{"compound": "triclinic Al3Ga4TlI16", "space_group": "P1", "method": "Meep, on r2SCAN with the gap of HSE06", "wire grid polarizer contrast ratio at 193 nm [dB]": 31.5, "optical transmission through the wire-grid polarizer (WGP) at 193 nm [%]": 29}
{"compound": "rhombohedral calcium manganate (CaMnO3)", "space_group": "R-3", "method": "Meep, on r2SCAN+U with the gap of HSE06", "wire grid polarizer contrast ratio at 193 nm [dB]": 35.5, "optical transmission through the wire-grid polarizer (WGP) at 193 nm [%]": 29}
{"compound": "rhombohedral Co7Mo6", "space_group": "R-3m", "method": "Meep, on r2SCAN", "wire grid polarizer contrast ratio at 193 nm [dB]": 14.2, "optical transmission through the wire-grid polarizer (WGP) at 193 nm [%]": 33}
{"compound": "orthorhombic indium(II) sulfide", "system": "gap: HSE06, wavelength: 193, period: 100, width: 30, height: 150", "method": "an index that was given by hand", "remark": "with an index that was given by hand", "wire grid polarizer contrast ratio at 193 nm [dB]": 20.3, "optical transmission through the wire-grid polarizer (WGP) at 193 nm [%]": 31, "index of refraction of the film at 193 nm": 1.64, "extinction coefficient κ of the film at a wavelength of 193 nm": 2.28}
{"compound": "rhombohedral Al4Co2Mn", "space_group": "R-3m", "method": "Meep, on r2SCAN", "wire grid polarizer contrast ratio at 193 nm [dB]": 20.8, "optical transmission through the wire-grid polarizer (WGP) at 193 nm [%]": 33}